Q: What does r²SCAN give for YMg2Pd4In (R-3m)?
A: The V/N is 17.7 Å3/atom.

Task: estimate the r2SCAN+U result for Al9CrO12(BO3)2 (P1).
Answer: stiffness matrix element C45 0.5 GPa, stiffness matrix element C46 -2.3 GPa and stiffness matrix element C56 4.1 GPa

Q: What does r2SCAN+rVV10 give for C12H8O3S (P-1)?
A: The theoretical smallest direct gap is 3.34 eV.

Q: What does HSE06 give for antimony replacing tungsten in W–O glass (25 at.% W and 75 at.% O) (avg. over sites) (remark: this method missed its lab check; a learned potential made the glass; only 1 of 6 sites gave a value)?
A: The vertical transition level (-1 → 0) relative to the valence band maximum is 0.26 eV and the vertical CTL (-1 → 0) depth from the CBM is 3.59 eV.

Task: estimate the r2SCAN+rVV10 result for C30H28F4N12O6 (P-1).
Answer: V/N 9.9 Å3/atom

Q: What does r2SCAN+rVV10 shifted to the HSE06 gap give for Rb2CuCl7 (I4/mmm)?
A: The n⊥c (λ = 589 nm) is 3.20 and the index of refraction along c at a wavelength of 589 nm is 2.52.

Q: What does r²SCAN give for Y6Ni2Pt (Immm)?
A: The V/N is 24.0 Å3/atom.

Task: estimate the r2SCAN with HSE06 band edges result for Se on B's site in Ag2B2SeS3 (C2).
Answer: zero-phonon line (ZPL) for electron capture at q = 0 1.93 eV, reorganization energy for electron capture by the q = 0 defect 0.58 eV, luminescence band maximum for radiative capture of an electron by the defect with charge 0 1.35 eV and PL FWHM (300 K, electron capture, initial charge 0) 0.42 eV

Task: estimate the r2SCAN with HSE06 band edges result for O vacancy in Bi3TaO7 (P-1) (site 2i at 0.47 0.38 0.69).
Answer: ε(2+/0) − Ev 2.27 eV, Ec − ε(2+/0) 1.46 eV, ε(0/1−) − Ev 2.80 eV, Ec − ε(0/1−) 0.92 eV, ε(1−/2−) − Ev 2.80 eV and Ec − ε(1−/2−) 0.92 eV

Task: estimate the r²SCAN result for SrEu4Mg (P4/mmm) (with the lattice vectors of SrCa4Mg).
Answer: C44 14.35 GPa, maximum spin magnetic moment on a single atom 7.511 μ_B, νH 0.261, longitudinal acoustic velocity (polycrystalline average) 2.407 km/s, speed of sound (shear waves, polycrystal) 1.369 km/s and Debye temperature from elastic constants 131.1 K

Q: What does r²SCAN give for MgHf2Co2Ir2Al (P-4m2)?
A: The unsigned quadrupole coupling constant (QCC) of Co is 3.91 MHz, the highest pure quadrupole resonance frequency of cobalt is 0.827 MHz, the electric field gradient Vzz at Al is 0.06 ×10²¹ V/m², the EFG asymmetry parameter η at the Al site is 0.65, the unsigned quadrupole coupling constant (QCC) of Al is 0.208 MHz and the highest pure quadrupole resonance frequency of aluminum is 0.058 MHz.

Q: What does r²SCAN give for TaV2Au2 (I4/mmm) (remark: The state that began with all its spins parallel has lost its moments, and lies 131 meV per spin above this order in r2SCAN, which is far less than parallel spins do in the model. So its spins don't follow the model, and none of these values can be relied on)?
A: The critical temperature for antiferromagnetic order is 816 K, the mean-field critical temperature is 1570 K, the paramagnetic Curie–Weiss temperature is -1590 K, the energy span of the magnon dispersion is 531 meV and the maximum magnon velocity v_max is 140 km/s.

Q: What does r2SCAN+rVV10 give for CsNaPH (P3m1)?
A: The energy offset between the first and second valence bands is 0.00 eV.

Task: estimate the rVV10 result for C6H10S6 (C2) (at 6 GPa).
Answer: V/N 10.4 Å3/atom

Q: What does r²SCAN give for a (101)-oriented Ti2Ni2GaSb surface (I-42d) (TiSb termination above Ni and TiGa, from the bulk band edges)?
A: The valence band maximum below the vacuum level is 4.59 eV.

Task: estimate the r²SCAN result for a neutral palladium vacancy defect in SrPd2In (R-3m) (32-atom supercell, elemental reference states) (remark: doubtful).
Answer: ΔEf 1.05 eV

Q: What does HSE06 give for a pair made of the hydrogen interstitial and zinc replacing aluminum in corundum (Al2O3)?
A: The ε(2+/1+) − Ev is 0.37 eV, the Ec − ε(2+/1+) is 7.73 eV, the ε(1+/0) − Ev is 0.55 eV, the Ec − ε(1+/0) is 7.56 eV, the ε(0/2−) − Ev is 6.03 eV and the Ec − ε(0/2−) is 2.07 eV.

Task: estimate the r²SCAN result for Mn3Ti3S8 (R-3m).
Answer: Bader partial charge averaged over Mn sites 1.26 e, Bader partial charge averaged over Ti sites 1.80 e and Bader partial charge averaged over S sites -1.15 e

Q: What does r²SCAN give for LaCuGa3 (I-4m2)?
A: The D(EF) is 0.27 per eV per atom.

Task: estimate the rev-vdW-DF2 result for YBiS2Se (P2/m) (remark: doubtful).
Answer: harmonic mean of the directional hole effective masses 0.402 m₀

Q: What does r2SCAN+rVV10 give for AgInTeSe (I212121)?
A: The V/N is 30.4 Å3/atom.

Task: estimate the r2SCAN shifted to the HSE06 gap result for Na3MnCr2S6 (C2/m).
Answer: n∞ 2.77, ε_inf 7.67, index of refraction at 589 nm 2.92, Δn (long-wavelength limit) 0.471, Δn(589 nm) 0.722 and photon energy at which the direct absorption coefficient reaches 1 μm⁻¹ 0.93 eV

Q: What does r²SCAN give for AgGa4AlS8 (P-42m)?
A: The E_form is -0.85 eV atom⁻¹.

Q: What does r2SCAN+rVV10 with HSE06 band edges give for the Au(110)/single-layer MoTe2 contact (remark: this method failed a lab check: a barrier's change between two contacts, against spectra)?
A: The n-SBH is 0.548 eV and the p-SBH is 0.828 eV.

Q: What does r2SCAN, against HSE06's band edges give for nickel replacing silicon in 9R perovskite BaSiO3?
A: The acceptor CTL w.r.t. VBM is 1.19 eV and the ionisation energy of the defect's deepest level with respect to the closer band edge is 1.62 eV.

Q: What does ensemble Monte Carlo (on r2SCAN's valleys corrected by HSE06) give for YAlSe3 (R3m) (bands: hse06, direction: fastest, kelvin: 300, field: 100, length: 50)?
A: The Monte Carlo electron mobility along the field is 360 cm2/V·s.

Task: estimate the r2SCAN+U+rVV10 result for K2CrI4 (I4/mmm).
Answer: D(EF) 0.10 per eV per atom

Task: estimate the r2SCAN+rVV10 result for a small hole polaron in BaLaAuTeSe2 (Cmcm) (remark: no self-trapped carrier was found).
Answer: EST 0.00 eV

Q: What does r²SCAN give for LiSrP (P-6m2)?
A: The density is 3.09 g/cm³, the decomposition energy (negative if stable) is 89 meV/atom and the atomisation energy per atom is 3.32 eV atom⁻¹.

Task: estimate the r2SCAN with HSE06 band edges result for Ge vacancy in SrGeTeO6 (P312) (in the growth that favours it most).
Answer: defect formation energy at mid-gap 6.85 eV

Task: estimate the r²SCAN result for YMnNi2 (R-3m).
Answer: D(EF) 0.49 per eV per atom

Task: estimate the r²SCAN result for KNa3Pa4O12 (Im-3).
Answer: density of states effective mass for electrons 4.2 m₀, conduction band effective density of states Nc at 300 K 2.2e+20 cm^-3, energy separation to the next conduction band 0.15 eV, effective mass of holes 1.5 m₀, hole density-of-states effective mass 3.5 m₀ and effective density of states for holes at T = 300 K 1.6e+20 cm^-3